Computed values

Calculations on a 2D sheet of Sb1 Sc1 Se2 Te1 (Cm) (3 monolayers) with rVV10 yield a cleavage energy of 0.41 J/m2.